Simulation summary

Calculations on AmBi3O14Ru4 (space group R-3m) with r2SCAN meta-GGA yield a total magnetic moment of 5.53 μB/formula unit.
Calculations on B4C (space group Cm) with r²SCAN+rVV10 yield a net moment per formula unit of 0.00 μB.
With r2SCAN meta-GGA, we obtain for CuNi4O5 (space group I4/m) a total magnetic moment per formula unit of 0.00 μB.
With HSE06 hybrid DFT, we obtain for Ca5Ge9O24Tl (space group P1) a total magnetic moment of 0.00 μB/formula unit.
With r²SCAN+D4, we obtain for C2O2N2S2 (space group P21212) a total magnetic moment per formula unit of 0.00 μ_B.
Calculations on GaLi4O6Sb (space group C2) with r2SCAN meta-GGA yield a magnetic moment of 0.00 μB per formula unit.
Calculations on CrInRh2 (space group Fm-3m) with r2SCAN meta-GGA yield a total magnetic moment per formula unit of 0.00 μ_B.
With r2SCAN meta-GGA, we obtain for CaLu2Co9 (space group R-3m) a magnetic moment of 13.41 μB per formula unit.
Calculations on In3Te2 (space group R-3m) with r²SCAN+rVV10 yield a total spin moment per formula unit of 0.00 μB.
With r²SCAN+D4, we obtain for ILaO4 (space group Cc) a total spin moment per formula unit of 0.00 μB.
Calculations on low-cristobalite AlPO4 (space group C2221) with DFT (PBE) yield a total magnetic moment per formula unit of 0.00 μ_B.
With r2SCAN meta-GGA, we obtain for BeHgMnTe3 (space group Imm2) (remark: not the ground state) a total spin moment of 5.00 μB/formula unit.